Simulation summary

r2SCAN+rVV10 predicts that AlPSe<sub>4</sub> [I222, orthorhombic] (T = 600 K) has a κ<sub>ph</sub> ∥ a of 3.8 W/(m·K).
r2SCAN+rVV10 shifted to the HSE06 gap predicts that C<sub>5</sub>H<sub>5</sub>AgClN<sub>3</sub>O<sub>3</sub> [P2<sub>1</sub>2<sub>1</sub>2, orthorhombic] has a direct optical absorption onset E<sub>onset</sub> at 1 μm⁻¹ of 3.75 eV, a calculated E<sub>onset</sub> − E<sub>g</sub> of 0.03 eV, a direct optical absorption onset E<sub>onset</sub> at 10 μm⁻¹ of 4.14 eV, a linear absorption coefficient (direct transitions, 589 nm) of 0.00 per μm and a maximum theoretical PV efficiency for a 0.5-micrometer-thick absorber (direct absorption only) of 0.3 %.
DFT-HSE06 predicts that CeCrPO [P4/nmm, tetragonal] has a calculated energy band gap of 0.0 eV.
r2SCAN+rVV10 with HSE06 band edges predicts that ZnSe(110)/MgO(100) has a valence band offset of ZnSe with respect to MgO of 0.491 eV and a conduction band offset of ZnSe with respect to MgO of -3.86 eV.
DFT-r2SCAN predicts that Sc<sub>2</sub>PdSn [P2<sub>1</sub>/m, monoclinic] has a mean atoms-in-molecules (AIM) charge on Sc of 1.54 e, a mean atoms-in-molecules (AIM) charge on Pd of -1.78 e and a mean atoms-in-molecules (AIM) charge on Sn of -1.29 e.
DFT-r2SCAN gives RhGeO<sub>4</sub> [Cmmm, orthorhombic] a shortest Ge–O bond length of 1.89 Å and a shortest Rh–O bond length of 1.96 Å.
DFT-r2SCAN predicts that Ti<sub>5</sub>TaRh<sub>4</sub> [P4/mmm, tetragonal] has a wavelength of the dip in reflectivity of 480 nm and a reflectance at the local minimum of the reflection spectrum of 45 %.
DFT-PBEsol predicts that BaPb3-type yttrium trialuminide has a ρ(300 K) of 17 μΩ-cm.